NbNi₃ in #221 by RPBE -> unit-cell volume (Z = 1) 51.19 Å³
Li3Ga2AlO6 in C2/m by DFT (r2SCAN) -> unit-cell volume (Z = 2) 205.0 Å³
GaN₇Sc₆ in #166 by DFT-PBEsol -> unit-cell volume (hexagonal axes) 457.1 Å³, number of atoms in the cell 42, volume per atom 10.88 Å³
AlHTe in #31 by hybrid DFT (HSE06) -> unit-cell volume 298.6 Å³, number of atoms in the cell 12
Si₇Sn₉ in #8 by DFT (r2SCAN) -> unit-cell volume 900.7 Å³, number of formula units Z 2, volume per atom 28.15 Å³
Mo₂N in #58 by DFT-PBE -> unit-cell volume (6 atoms) 73.50 Å³
HgMgTe₂ in #156 by SevenNet-0+D3(BJ) (machine-learned potential) -> unit-cell volume 136.4 Å³, number of atoms in the cell 4
C12H10CuIN4 in P-1 by r2SCAN+rVV10 -> unit-cell volume 623.3 Å³, number of atoms in the cell 56, volume per atom 11.13 Å³
Bi₃Na₃O₈ in #6 by DFT (r2SCAN) -> unit-cell volume (14 atoms) 198.5 Å³
CaNb4VO12 in P1 by r2SCAN+U -> unit-cell volume 230.2 Å³, number of formula units Z 1
SiTi₈ in #8 by DFT (r2SCAN) -> unit-cell volume (144 atoms) 2402 Å³
FeGeV in #216 by DFT (r2SCAN) -> unit-cell volume (Z = 4) 176.3 Å³